monoclinic HfO2 (P21/c), Si on Hf's site next to Ta on Hf's site by HSE06 hybrid DFT (remark: some electrons of Si_Hf–Ta_Hf(-3) may be the host's own) => magnetic moment (q = -3) 2 μB
wurtzite GaN (P63mc), In on Ga's site next to interstitial N by HSE06 hybrid DFT (remark: In_Ga–N_i(-1) is lower with its parts further apart) => magnetic moment (q = -1) 0 μB
monoclinic gallium(III) oxide, substitutional Al on the Ga site neighboring substitutional F on the O site by HSE06 hybrid DFT => magnetic moment (q = +1) 0 μB